| Compound | Space group | Method | Result |
|---|---|---|---|
| Ba4Pd2Au | I-42d | r2SCAN | conventional cell volume 969.9 Å³; number of atoms in the cell 28; volume per atom 34.64 Å³ |
| FePtNi | I4mm, #107 | PET-OMat-S (machine-learned potential) | unit-cell volume (Z = 2) 77.78 Å³; volume per atom 12.96 Å³ |